Calculated properties

Within r2SCAN meta-GGA, LaRhPdSn2 (space group P2_1/m, No. 11) is found to have an interband ε2 (0.5 eV) of 81, an interband ε2 (0.75 eV) of 47, an interband ε2 (1 eV) of 33, an interband ε2 (1.25 eV) of 20, an interband ε2 (1.5 eV) of 14 and an interband ε2 (2 eV) of 10.

LaAg2Sn (space group Fm-3m, No. 225) was studied in r2SCAN meta-GGA, where its interband ε2 (3 eV) equals 9.2 and its interband ε2 (5 eV) equals 6.6.

Ni2Rh5Pt (space group I4/mmm, No. 139) was studied in r2SCAN meta-GGA, where its interband ε2 (3 eV) equals 14 and its interband ε2 (5 eV) equals 4.2.

Sc2Ir3Al9 (space group Cmcm, No. 63) was studied in r2SCAN meta-GGA, where its interband ε2 (3 eV) equals 18 and its interband ε2 (5 eV) equals 11.

Within r2SCAN meta-GGA, Rh5Ir4Zn (space group P4/mmm, No. 123) is found to have an interband ε2 (3 eV) of 16 and an interband ε2 (5 eV) of 4.6.

Within r2SCAN meta-GGA, LaRh2SnAs (space group P4/nmm) is found to have an interband ε2 (3 eV) of 9.5 and an interband ε2 (5 eV) of 7.8.

MgAl7 (space group Fm-3m, No. 225) was studied in r2SCAN meta-GGA, where its interband ε2 (3 eV) equals 7.5 and its interband ε2 (5 eV) equals 1.4.

Within r2SCAN meta-GGA, SrMgZn2Al2 (space group P-3m1, No. 164) is found to have an interband ε2 (3 eV) of 12 and an interband ε2 (5 eV) of 4.6.

Sc2RuAu (space group P4/mmm, No. 123) was studied in r2SCAN meta-GGA, where its interband ε2 (3 eV) equals 12 and its interband ε2 (5 eV) equals 9.9.

RhPd3Zn4 (space group Pmmm, No. 47) was studied in r2SCAN meta-GGA, where its interband ε2 (3 eV) equals 11 and its interband ε2 (5 eV) equals 7.0.

AgZnGa2 (space group P4/mmm) was studied in r2SCAN meta-GGA, where its interband ε2 (0.5 eV) equals 88, its interband ε2 (0.75 eV) equals 38, its interband ε2 (1 eV) equals 40, its interband ε2 (1.25 eV) equals 24, its interband ε2 (1.5 eV) equals 17 and its interband ε2 (2 eV) equals 18.

Within r2SCAN meta-GGA, SrPd4CuSn2 (space group R-3m, No. 166) is found to have an interband ε2 (3 eV) of 6.6 and an interband ε2 (5 eV) of 4.8.

Pt2ZnAl2 (space group P4/mbm, No. 127) was studied in r2SCAN meta-GGA, where its interband ε2 (3 eV) equals 11 and its interband ε2 (5 eV) equals 5.8.

Nb5MoRu2 (space group I4/mmm, No. 139) was studied in r2SCAN meta-GGA, where its interband ε2 (0.5 eV) equals 62, its interband ε2 (0.75 eV) equals 57, its interband ε2 (1 eV) equals 46, its interband ε2 (1.25 eV) equals 52, its interband ε2 (1.5 eV) equals 61 and its interband ε2 (2 eV) equals 41.

SrCaPt4 (space group F-43m, No. 216) was studied in r2SCAN meta-GGA, where its interband ε2 (0.5 eV) equals 59, its interband ε2 (0.75 eV) equals 27, its interband ε2 (1 eV) equals 24, its interband ε2 (1.25 eV) equals 23, its interband ε2 (1.5 eV) equals 36 and its interband ε2 (2 eV) equals 16.

Y3RuPt2 (space group Cmmm, No. 65) was studied in r2SCAN meta-GGA, where its interband ε2 (3 eV) equals 8.3 and its interband ε2 (5 eV) equals 9.5.

Within r2SCAN meta-GGA, NdAg2Ge2 (space group I4/mmm, No. 139) is found to have an interband ε2 (0.5 eV) of 28, an interband ε2 (0.75 eV) of 33, an interband ε2 (1 eV) of 41, an interband ε2 (1.25 eV) of 28, an interband ε2 (1.5 eV) of 20 and an interband ε2 (2 eV) of 13.

Sc2RuZn2 (space group I4/mmm, No. 139) was studied in r2SCAN meta-GGA, where its interband ε2 (3 eV) equals 15 and its interband ε2 (5 eV) equals 9.0.

Sc2IrSi2 (space group C2/m, No. 12) was studied in r2SCAN meta-GGA, where its interband ε2 (0.5 eV) equals 41, its interband ε2 (0.75 eV) equals 28, its interband ε2 (1 eV) equals 23, its interband ε2 (1.25 eV) equals 18, its interband ε2 (1.5 eV) equals 21 and its interband ε2 (2 eV) equals 16.

Within r2SCAN+rVV10, Rb8PaO6 (space group R-3) is found to have an interband ε2 (3 eV) of 0.38 and an interband ε2 (5 eV) of 2.0.

Within r2SCAN meta-GGA, LaAgZn (space group Pnma) is found to have an interband ε2 (3 eV) of 7.1 and an interband ε2 (5 eV) of 4.2.

Within r2SCAN meta-GGA, Sc2CuAg (space group Fm-3m) is found to have an interband ε2 (3 eV) of 8.3 and an interband ε2 (5 eV) of 7.8.

Within r2SCAN meta-GGA, LaPd9Sn2 (space group P4/mmm, No. 123) is found to have an interband ε2 (0.5 eV) of 30, an interband ε2 (0.75 eV) of 31, an interband ε2 (1 eV) of 36, an interband ε2 (1.25 eV) of 51, an interband ε2 (1.5 eV) of 34 and an interband ε2 (2 eV) of 27.

Within r2SCAN meta-GGA, CaYMgAg (space group P4mm, No. 99) is found to have an interband ε2 (3 eV) of 6.6 and an interband ε2 (5 eV) of 3.7.

Within r2SCAN+rVV10, La3CoBi (space group I4/mcm, No. 140) is found to have an interband ε2 (0.5 eV) of 54, an interband ε2 (0.75 eV) of 30, an interband ε2 (1 eV) of 34, an interband ε2 (1.25 eV) of 30, an interband ε2 (1.5 eV) of 17 and an interband ε2 (2 eV) of 13.

Nb3Au (space group Pm-3n, No. 223) was studied in r2SCAN meta-GGA, where its interband ε2 (3 eV) equals 17 and its interband ε2 (5 eV) equals 8.7.

Within r2SCAN meta-GGA, Hf4ZrN4 (space group I4/m) is found to have an interband ε2 (3 eV) of 8.7 and an interband ε2 (5 eV) of 4.5.

ScHfSi2 (space group Amm2, No. 38) was studied in r2SCAN meta-GGA, where its interband ε2 (3 eV) equals 16 and its interband ε2 (5 eV) equals 11.

Sc2ZrPd4Si4 (space group Immm, No. 71) was studied in r2SCAN meta-GGA, where its interband ε2 (0.5 eV) equals 36, its interband ε2 (0.75 eV) equals 20, its interband ε2 (1 eV) equals 21, its interband ε2 (1.25 eV) equals 28, its interband ε2 (1.5 eV) equals 25 and its interband ε2 (2 eV) equals 18.

Within r2SCAN meta-GGA, Nb11W (space group Immm, No. 71) is found to have an interband ε2 (0.5 eV) of 71, an interband ε2 (0.75 eV) of 19, an interband ε2 (1 eV) of 12, an interband ε2 (1.25 eV) of 13, an interband ε2 (1.5 eV) of 15 and an interband ε2 (2 eV) of 20.

LaAu2GeSi (space group I4mm, No. 107) was studied in r2SCAN meta-GGA, where its interband ε2 (0.5 eV) equals 17, its interband ε2 (0.75 eV) equals 27, its interband ε2 (1 eV) equals 30, its interband ε2 (1.25 eV) equals 23, its interband ε2 (1.5 eV) equals 19 and its interband ε2 (2 eV) equals 19.

Within r2SCAN+rVV10, YMnB (space group P4/nmm, No. 129) is found to have an interband ε2 (0.5 eV) of 26, an interband ε2 (0.75 eV) of 26, an interband ε2 (1 eV) of 25, an interband ε2 (1.25 eV) of 21, an interband ε2 (1.5 eV) of 16 and an interband ε2 (2 eV) of 13.